* Ge4AlInN2 in P-6m2: r2SCAN conventional cell volume 140.4 Å³, number of formula units Z 1
* silver(I) chloride in P63mc: MACE-MPA-0 (machine-learned potential) conventional cell volume 112.4 Å³, number of formula units Z 2, volume per atom 28.09 Å³
* YMgCu2Si2 in P-3m1: r2SCAN conventional cell volume 98.58 Å³, number of formula units Z 1
* ErCuP2 in Pnma: r2SCAN conventional cell volume 265.0 Å³, number of atoms in the cell 16
* Y4Cu6MnS10 in P-1: r2SCAN conventional cell volume (21 atoms) 374.9 Å³
* MnCo5Pd2 in P3m1: MACE-MPA-0 (machine-learned potential) conventional cell volume 100.1 Å³, number of atoms in the cell 8, volume per atom 12.51 Å³
* MgCd2Se3 in P-3m1: HSE06 conventional cell volume 132.9 Å³, number of atoms in the cell 6
* TiWSe2 in P-3m1: PET-OMat-S (machine-learned potential) conventional cell volume (4 atoms) 67.57 Å³
* TiTa3C4 in Pm-3m: r2SCAN conventional cell volume 87.12 Å³, number of formula units Z 1
* WSTe in R3m: vdW-DF-cx conventional cell volume (hexagonal axes, 9 atoms) 191.3 Å³
* Cs2CaThSe4 in P2/m: PBEsol conventional cell volume (Z = 1) 266.3 Å³
* hexagonal perovskite barium nickelate: r²SCAN+U conventional cell volume 132.1 Å³, number of atoms in the cell 10